Calculated properties

When AuSiAs [R-3] (temperature: 600, bands: hse06, doping: 21) is calculated with Boltzmann transport with scattering in proportion to the density of states (r2SCAN's bands fitted to HSE06's, with spin-orbit coupling), the Seebeck coefficient at 600 K and an electron concentration of 10²¹ cm⁻³ with a scattering rate proportional to the density of states is -16 μV/K and the Seebeck coefficient α with DOS-proportional scattering at a p-type doping level of 10²¹ cm⁻³ and 600 K is 26 μV/K.